First-principles data

Compound; Symmetry; Method; Wire grid's extinction ratio at 193 nm [dB]; Wire grid's transmittance at 193 nm [%]
BaPtSn₂; Cmcm; Meep, on r2SCAN; 16.8; 28